First-principles data

When Rb₅Fe₂NiO₆ [I-42d] is calculated with PBE+U, the cell volume V (56 atoms) is 1143 Å³.

When TlIn₄I₅ [Immm] is calculated with HSE06, the unit-cell volume is 875.4 Å³, the number of atoms in the cell is 20 and the volume per atom is 43.77 Å³.

We ran PBEsol on Ta3CuAu2Zn6 [Cmmm] and found that its unit cell volume (Z = 2) is 358.9 Å³ and its volume per atom is 14.95 Å³.

We ran r2SCAN on InAlS₂ [C2/m] and found that its cell volume is 408.6 Å³ and its number of formula units Z is 4.

When Ge₆SnSe₈ [R-3] is calculated with r2SCAN+rVV10, the unit cell volume (hexagonal axes) is 1164 Å³ and the number of atoms in the cell is 45.

When Ba2Cu2AsSb [Pmma] is calculated with PET-OMat-S (machine-learned potential), the unit cell volume (12 atoms) is 332.1 Å³.

When IrPt₃ [P4/mmm] is calculated with SCAN+rVV10, the conventional cell volume is 57.81 Å³ and the number of formula units Z is 1.

When ScNiAs [P-62m] is calculated with PBE, the volume of the unit cell (Z = 3) is 139.0 Å³ and the volume per atom is 15.44 Å³.

When WTi [Fd-3m] is calculated with MS-B86bl, the volume of the unit cell is 255.9 Å³ and the number of formula units Z is 8.

When YB₂C₂ [P4/mbm] is calculated with r2SCAN, the unit cell volume is 101.9 Å³, the number of formula units Z is 2 and the volume per atom is 10.19 Å³.

When gamma''-NbNi₃ [I4/mmm] is calculated with PET-OMAD-S (machine-learned potential), the unit cell volume (8 atoms) is 95.28 Å³ and the volume per atom is 11.91 Å³.

When Heusler ScAu₂Al is calculated with PET-OMAD-S (machine-learned potential), the cell volume is 275.1 Å³ and the number of formula units Z is 4.

When LaPd₂As₂ [Fmmm] is calculated with PET-OMat-S (machine-learned potential), the volume of the unit cell (Z = 4) is 398.4 Å³.

We ran HSE06 on Ba₃CaTe₂Se₂ [Ima2] and found that its unit cell volume is 1192 Å³ and its number of formula units Z is 4.

When CrAlF₅ [Immm] is calculated with MACE-MPA-0 (machine-learned potential), the unit cell volume (Z = 2) is 174.0 Å³.

We ran r2SCAN on Ca₂Rh₄CuAs₃ [P-4m2] and found that its unit cell volume is 173.8 Å³ and its number of formula units Z is 1.

When K3U4O12 [R-3m] is calculated with r2SCAN+U, the unit cell volume (hexagonal axes, Z = 3) is 1114 Å³.

When MgNi₃Ag₂ [P-3m1] is calculated with r2SCAN, the volume of the conventional unit cell is 81.54 Å³, the number of formula units Z is 1 and the volume per atom is 13.59 Å³.

We ran r2SCAN+rVV10 on Sc₅OsPd₄ [P4/mmm] and found that its conventional cell volume is 173.5 Å³ and its number of formula units Z is 1.

We ran r2SCAN on Ti₆GaAlC₂ [P4/mmm] and found that its cell volume V is 143.6 Å³ and its number of formula units Z is 1.

When Ag₂HgGeTe₄ [Pmn2₁] is calculated with r2SCAN, the cell volume V is 515.8 Å³ and the number of formula units Z is 2.

When CoAuBi3 [P21/m] is calculated with HSE06, the cell volume (10 atoms) is 244.6 Å³.

We ran PET-MAD-S 1.6 (machine-learned potential) on W₂MoSiGe₅ [C2] and found that its conventional cell volume (Z = 2) is 263.6 Å³ and its volume per atom is 14.65 Å³.

When SmNi₂Ge₂ [I4/mmm] is calculated with r2SCAN, the cell volume (Z = 2) is 163.4 Å³.